First-principles data

Within r2SCAN, Hf2Ti5Al13 (P4/mmm) is found to have a modulus of rigidity of 77 GPa and a Young's modulus E of 189 GPa.
Within r2SCAN+rVV10, HgCr2O7 (P32) is found to have a computed Eg of the non-polar reference phase of 1.99 eV.
Within r2SCAN, Sc2CoAl8 (P4/mmm) is found to have an average imaginary part of the interband relative permittivity (800–2500 nm) of 27.
I-Cu2WS4 (I-42m) was studied in r2SCAN and r2SCAN+rVV10, where its high-frequency dielectric constant equals 6.31, its lattice contribution to the permittivity ε_latt equals 0.35, its index of refraction equals 2.51, its birefringence magnitude equals 0.448, its optical reflectivity at photon energies below Eg equals 0.185 and its electronic polarizability equals 22.4 Å³ per formula unit.
Conduction electrons in BaSrAs6 (Cm) was studied in r2SCAN + spin-orbit coupling (remark: The undoped crystal's own electrons and holes change the coefficient by 10 μV/K or more up to 10²⁰ per cm³ at 300 K, up to 10²⁰ at 600 K and up to 10²⁰ at 900 K, and the second set's often at heavier doping and lower temperature too. Those values, of which some even have their sign reversed, hang on the overlap, and on giving electrons and holes the same relaxation time. r2SCAN can close a real gap. HSE06 gives these bands a gap of 0.03 eV), where its S at carrier concentration 1e+18 cm⁻³ and T = 900 K equals -11 μV K⁻¹, its S at carrier concentration 1e+19 cm⁻³ and T = 900 K equals -14 μV K⁻¹, its S at carrier concentration 1e+20 cm⁻³ and T = 900 K equals -38 μV K⁻¹ and its S at carrier concentration 1e+21 cm⁻³ and T = 900 K equals -93 μV K⁻¹.
The (120) face of CuNi9O10 (P-1) was studied in r2SCAN+U, where its surface ionization potential (IP) equals 4.23 eV.
Within r2SCAN+rVV10, the (02-21) face of PtICl (R-3m) is found to have a surface energy of 0.18 J/m².
Within r2SCAN+rVV10, SrCaGe (Pnma) is found to have a volumetric mass density of 3.68 g/cm3, a signed distance to the hull of all other phases (positive above) of -32 meV per atom and an atomization energy per atom of 3.48 eV atom⁻¹.